Computed values

We ran LDA on InPbTe in R-3m and found that its lowest ω_opt(Γ) (< 0 if imaginary) is 16.78 cm^-1.